1. monoclinic TaInO4 [No. 12], [010] axis strained uniaxially by +0.75%: r2SCAN meta-GGA maximum distance from Ta to its first-shell neighbors 2.258 Å, average strain perpendicular to the loading direction -0.238 %